C3TiV2 (space group Immm, orthorhombic) (spin-orbit: if heavy) was studied in isotropic Eliashberg theory in r2SCAN, where its superconducting critical temperature Tc (isotropic Migdal–Eliashberg, r2SCAN, with any spin–orbit coupling correction) equals 9.0 K.